Calculated properties

monoclinic SnSi$_{4}$Ge$_{2}$C$_{3}$ [#8]; PET-MAD-S 1.6 (machine-learned potential); mean atomic volume: 15.0 A^3/atom
rhombohedral Sn$_{3}$Bi$_{2}$Sb$_{6}$ [#160], under an applied pressure of 0.5 GPa; r²SCAN; mean atomic volume: 30.6 A^3/atom
Li2HfP2 [P-3m1]; HSE03; mean atomic volume: 16.7 A^3/atom
hexagonal SnInAg$_{6}$ [#187]; PET-OMAD-S (machine-learned potential); mean atomic volume: 17.9 A^3/atom